First-principles data

| formula | space group | theory | result |
|---|---|---|---|
| TiNbRh2Cu | Ama2 | MACE-MPA-0 (machine-learned potential) | unit cell volume 626.6 Å³; number of formula units Z 8 |
| InGa3PAs3 | Pm | PBE+D3 | unit-cell volume 192.9 Å³; number of formula units Z 1 |